{"formula": "UNaO₃Cl", "sg": "P2₁/m", "xc": "r²SCAN+rVV10", "ΔE_hull [meV atom⁻¹]": 22, "cohesive energy [eV/atom]": 5.69, "calculated density [g/cc]": 5.36, "DFT+SOC formation energy [eV/atom]": -2.878}
{"formula": "Ga2I3", "sg": "P21/c", "xc": "r²SCAN+rVV10", "per-atom electron population of the occupied Ga(4s) states": 1.6, "centre of gravity of the occupied Ga 4s states with respect to the top of the valence band [eV]": -4.37, "per-atom electron population of the occupied Ga(4p) states": 1.4, "per-atom electron population of the occupied I(5p) states": 5.1, "centre of gravity of the occupied I 5p states with respect to the top of the valence band [eV]": -2.00}
{"formula": "ScMgPdAl", "sg": "F-43m", "xc": "r2SCAN", "absorptive part of the interband relative permittivity at 0.5 eV": 0.19, "absorptive part of the interband relative permittivity at 0.75 eV": 0.07, "absorptive part of the interband relative permittivity at 1 eV": 8.1, "absorptive part of the interband relative permittivity at 1.25 eV": 30, "absorptive part of the interband relative permittivity at 1.5 eV": 36, "absorptive part of the interband relative permittivity at 2 eV": 24}
{"formula": "CdPbLi₂Br₆", "sg": "R3", "xc": "r²SCAN+rVV10", "E_f [eV/atom]": -1.3}
{"formula": "AuCu3-type lanthanum tristannide", "case": "(100) face, 2 Sn termination above LaSn and, on the other side, LaSn termination above 2 Sn", "xc": "r2SCAN", "averaged surface energy E_surf [J m-2]": 0.70, "mean tensile surface stress τ (in-plane average) [N/m]": 1.4}
{"formula": "double perovskite lanthanum zinc titanate", "case": "temperature: 300", "xc": "HSE06", "HSE06 BTE lattice thermal conductivity κ_L in the best-conducting direction at 300 K [W/m·K]": 3.52, "average lattice thermal conductivity without isotope scattering at 300 K from the Boltzmann transport equation using HSE06 [W/m·K]": 3.13, "τ_4ph⁻¹/τ_tot⁻¹ for heat-carrying phonons at T = 300 K (HSE06, Boltzmann equation) [%]": 6.0, "mean free path above which phonons carry half of the heat at 300 K (Boltzmann transport, HSE06) [nm]": 32.4, "HSE06 lattice thermal conductivity in the a direction at 300 K from the phonon BTE [W/m·K]": 3.44, "b-axis lattice thermal conductivity at 300 K (HSE06, phonon BTE) [W/m·K]": 2.64}
{"formula": "Ga₄SiO₈", "sg": "C2/m", "case": "600 K", "xc": "r2SCAN", "median mean free path Λ of thermal energy carriers [nm]": 15, "median speed of heat-carrying phonons [km s⁻¹]": 3.6, "median lifetime of heat-carrying phonons [ps]": 3.9}
{"formula": "NaSbI₄", "sg": "C2/m", "xc": "r²SCAN+rVV10", "m_e* [m_0]": 0.37}
{"formula": "alpha-beryllium nitride", "case": "conduction electrons", "xc": "HSE06 with spin–orbit coupling", "Seebeck coefficient at 600 K and a carrier concentration of 1e+18 cm⁻³ [μV K⁻¹]": -518, "Seebeck coefficient at 600 K and a carrier concentration of 1e+19 cm⁻³ [μV K⁻¹]": -322, "Seebeck coefficient at 600 K and a carrier concentration of 1e+20 cm⁻³ [μV K⁻¹]": -146}
{"formula": "InAgSeS", "sg": "Cc", "xc": "HSE06 with spin–orbit coupling", "thermoelectric power of the undoped crystal at 900 K with density-of-states scattering [μV K⁻¹]": -683}
{"formula": "Ge₀.₄₆₈₇₅Si₀.₅₃₁₂₅/Ge₀.₅₉₃₇₅Si₀.₄₀₆₂₅ heterojunction, pseudomorphic on Si₀.₅Ge₀.₅(110)", "xc": "HSE06 with spin–orbit coupling", "conduction-band edge of Ge0.59375Si0.40625 above that of Ge0.46875Si0.53125 [eV]": 0.051, "valence-band edge of Ge0.46875Si0.53125 above that of Ge0.59375Si0.40625 [eV]": -0.124, "calculated band gap of Ge0.46875Si0.53125 [eV]": 0.998, "calculated band gap of Ge0.59375Si0.40625 [eV]": 0.925}
{"formula": "Ga4P3As", "sg": "P2221", "case": "Ge substituting for As, 1 in 4", "xc": "r²SCAN+D3(BJ)", "remark": "doubtful", "net spin magnetic moment per cell [μ_B]": 0.222, "maximum spin magnetic moment on a single atom [μ_B]": 0.053}